First-principles data

r²SCAN+U and HSE06 run on La3O6V (Cmc2_1, No. 36) (remark: signs depend on the cell's orientation) finished: piezoelectric modulus e15 = 0.18 C/m², piezoelectric modulus e24 = -0.07 C/m², piezoelectric modulus e31 = -0.26 C/m², piezoelectric modulus e32 = -0.38 C/m², piezoelectric modulus e33 = 0.05 C/m²
WC run on Ti3Mo3Ge2Si (P-62m) finished: density of states N(E) averaged over approximately EF ± 0.4 eV = 0.791 states/eV per atom
r²SCAN with HSE06 band edges run on rhombohedral lanthanum aluminate (R-3c, No. 167), N atom occupying an O lattice site (remark: further charges may be stable) finished: ZPL (e⁻ capture at q = 0) = 3.27 eV, reorganisation energy λ for electron capture by a centre of charge 0 = 0.99 eV, mean phonon energy Eph for capture of an electron by the 0 charge state = 62 meV, lower limit of the Huang-Rhys parameter for electron capture at q = 0 = 16.0, classical electron capture barrier for charge state 0 = 1.31 eV, free-to-bound emission peak (radiative electron capture, initial q = 0) = 2.28 eV
r²SCAN with HSE06 band edges run on ordered GaSb0.5P0.5 (I-42d, No. 122), Fe atom occupying a Ga lattice site, under the most favorable growth conditions for the defect finished: formation energy (EF = Eg/2) = 1.08 eV
DFT (r2SCAN) run on Cs3F5 (Fdd2) finished: effective mass of electrons = 43.00 m_e
PET-OMAD-S (machine-learned potential) run on SrAg6Si2 (P4/mmm) finished: lowest optical phonon frequency at Γ (imaginary shown as negative) = 66.22 cm^-1
mBEEF run on Al5Co2Ni2Pt (P4mm, No. 99), neutral Al monovacancy (next to 8 Co), 40 atoms/cell finished: density of states N(E) averaged over approximately EF ± 0.4 eV = 0.368 states/eV per atom
hybrid DFT (HSE06) run on lithium strontium orthosilicate (I-42m, No. 121) finished: mean atomic volume = 11 A^3/atom